Crystal	Space group	Theory	Bulk modulus [GPa]
Mg5Rh2Pd	Immm	DFT-LDA	94